CoY (P6_3/mmc, No. 194), on the lattice of YRu by HSE06 => electronic density of states near the Fermi level (within about 0.2 eV) 0.545 states/eV per atom, electron spin polarization in an energy window around EF -16.01 %, largest on-site spin moment 1.750 Bohr magnetons
Sc2Se3 (C2/m), N on Se's site, site 4i at 0.26 0 0.75 by HSE06 => trap level Et − Ev (0/-1) 0.01 eV, trap depth Ec − Et (0/-1) 1.39 eV
MgMnF4 (Cmmm) by r2SCAN+U => net spin moment 0.83 μ_B/atom
Pnnm FeP2 (010) on Pm-3m CsPbF3 (110) by r2SCAN+rVV10 => ideal work of separation (W_sep) 0.53 J/m2, minimum atom–atom distance between film and substrate 2.03 angstrom, interface dipole potential 1.77 eV
W2FeB2 (P4/mbm) by r2SCAN => ε_misfit (best symmetry-preserving match on diamond(001)) 13.0 %, minimum coincidence cell area on a diamond(001) substrate for lattice mismatch up to 2% 158 Å², lattice mismatch strain with (001) diamond for the best simple match that retains symmetry 13.0 %, in-plane strain ε at the optimal simple epitaxial match with diamond(001) 13.0 %
In3PAsSb (P-4m2, No. 115), P_As^0 defect, 24-atom cell by r2SCAN0 => theoretical largest Eg near the Fermi energy 1.064 eV, theoretical energy gap between occupied and unoccupied states 1.064 eV
Mo5Li4O17 (P-1, No. 2) by HSE06 => theoretical minimum vertical gap between the valence and conduction bands 4.51 eV, theoretical Eg (with SOC) 4.50 eV
LuSeO3F (P2_1/c, No. 14) by an estimate of Ce³⁺'s light (r2SCAN+U ΔSCF and a learned potential's force constants, scaled to measurement) => estimated Ce³⁺ 5d–4f photoluminescence (PL) energy 3.53 eV
Ga4Hf5 (P6_3/mcm, No. 193) by PBEsol => cell volume per atom 18.3 A^3/atom
In2Ga3P3S3 (Pm), neutral P vacancy (next to 4 Ga), 33-atom cell by DD-RSH-CAM (remark: doubtful: the k-mesh, or the interpolation on it, may be too coarse) => theoretical largest Eg near the Fermi energy 1.165 eV, total spin moment per cell 0.000 Bohr magnetons, largest on-site spin moment 0.000 Bohr magnetons
Ni6La5 (Cmmm, No. 65) by r2SCAN => imaginary part of the dielectric constant due to interband transitions at 0.5 eV 62, imaginary part of the dielectric constant due to interband transitions at 0.75 eV 38, imaginary part of the dielectric constant due to interband transitions at 1 eV 33, imaginary part of the dielectric constant due to interband transitions at 1.25 eV 29, imaginary part of the dielectric constant due to interband transitions at 1.5 eV 29, imaginary part of the dielectric constant due to interband transitions at 2 eV 25
(0 0 1)-oriented CoYbGe2 surface (Cmcm, No. 63), no spin by r2SCAN => surface energy per unit area 1.19 J/m2
PdPtIn2 (Fm-3m), (110) surface by r2SCAN+rVV10 => surface energy per unit area 1.11 J/m2
spinel CuCo2Se4 (Fd-3m) by r2SCAN => shear modulus μ 38.1 GPa, Young's modulus 102 GPa, Poisson's ratio σ 0.33, mass density 6.70 g/cm³, modulus of hydrostatic compression 102 GPa, universal anisotropy 0.02
La3Ag2Au (Cmmm) by r2SCAN => density of states at the Fermi level 0.76 per eV per atom
Ca2RhGa (R3m) by r2SCAN+rVV10 => R at λ = 450 nm 55 %, R at λ = 550 nm 47 %, R at λ = 633 nm 51 %, R at λ = 650 nm 49 %
SnNaK2As2 (Ibam, No. 72) by r2SCAN+rVV10 => absorption cross section per unit volume of a small sphere in water from 400 to 700 nm 12 μm²/μm³, absorption cross section per unit volume of a small sphere in water from 700 to 1350 nm 3.4 μm²/μm³
Fe2ScSi2 (I4/mmm, No. 139) by r2SCAN => mass density 4.92 g/cm³, energy relative to the most stable decomposition products 30 meV per atom, cohesive energy 5.08 eV/atom, density of states at the Fermi level 0.35 per eV per atom
strontium orthogermanate (Ama2, No. 40) by r2SCAN => theoretical band gap 3.90 eV
Hf6PtAs2 (P-62m) by r2SCAN => theoretical Eg (with SOC) 0.00 eV
Sc5Si6 (Cmmm), (151) surface by r2SCAN => E_vac − EF 4.06 eV
Ag2Hf(PO4)2 (P-3) by r2SCAN => single-crystal elastic constant C15 2.4 GPa
ordered CaMg1.5Zn0.5 (R-3m, No. 166) by PET-OMAD-S (machine-learned potential) => elastic stiffness constant C44 17.78 GPa, Poisson's ratio (Voigt–Reuss–Hill average) 0.255, longitudinal sound velocity vl (polycrystalline) 4.814 km/s, aggregate shear-wave velocity VS 2.760 km/s, Debye temperature from elastic constants 311.0 K
Ga9Y2Ca (P4/mmm, No. 123) by r2SCAN => ρ × λ (worst axis) 10.8 ×10⁻¹⁶ Ω m²
AuPt2Ba4 (I-42d, No. 122) by r2SCAN => shear modulus μ 12.3 GPa, Young's modulus 32.6 GPa, Poisson's ratio σ 0.33, mass density 8.04 g/cm³, modulus of hydrostatic compression 31.7 GPa, universal anisotropy 1.0
Fe2Mo (Fd-3m, No. 227) by r2SCAN => imaginary part of the dielectric constant due to interband transitions at 0.5 eV 51, imaginary part of the dielectric constant due to interband transitions at 0.75 eV 48, imaginary part of the dielectric constant due to interband transitions at 1 eV 45, imaginary part of the dielectric constant due to interband transitions at 1.25 eV 35, imaginary part of the dielectric constant due to interband transitions at 1.5 eV 31, imaginary part of the dielectric constant due to interband transitions at 2 eV 38
AlInY (P-6m2, No. 187) by r2SCAN => minimum indium–aluminum bond distance d_min 2.71 angstrom, minimum yttrium–indium bond distance d_min 3.26 angstrom
C6H18N4O4 (P2_1/c, No. 14) by r2SCAN + SOC => valence-band spin splitting 0.00 meV, valence-band linear Rashba/Dresselhaus spin-splitting coefficient 0.00 eV Å, SOC-induced conduction-band spin splitting 0.00 meV, coefficient α of the linear-in-k spin splitting in the conduction band 0.00 eV Å
EuGa2(SeO3)4 (P2/m) by r2SCAN => net spin moment 0.37 μ_B/atom
RhCoTe4 (P2/m, No. 10) by r2SCAN+rVV10 => PDOS(EF) of cobalt 3d orbitals per eV per atom of Co 0.60, PDOS(EF) of rhodium 4d orbitals per eV per atom of Rh 0.30, PDOS(EF) of tellurium 5s orbitals per eV per atom of Te 0.013, PDOS(EF) of tellurium 5p orbitals per eV per atom of Te 0.47
RuPrBa2O6 (C2/m, No. 12) by HSE06 => high-frequency dielectric constant 5.04, index of refraction 2.25, birefringence 0.012, sub-gap reflectivity R 0.147, electronic polarizability 21.3 Å³ per formula unit
AlIr2ZrY (I-4m2, No. 119), +1.2% uniaxial strain along [001] by vdW-DF-cx => theoretical band gap 0.00 eV